Compound	Space group	Theory	r2SCAN+U frequency of the lowest zone-center optical mode (imaginary reported as negative) [cm-1]	r2SCAN+U wavenumber of the highest optical mode at Γ excluding the non-analytical term [cm-1]	r2SCAN+U frequency of the lowest cell-doubling zone-boundary phonon (imaginary modes listed as negative) [cm-1]	Maximum phonon frequency ω_max calculated with r²SCAN+U [cm-1]
AgGaO₁₂Pb₂W₂Zn₂	I4₁/acd	r²SCAN+U, harmonic	-7	840	12	840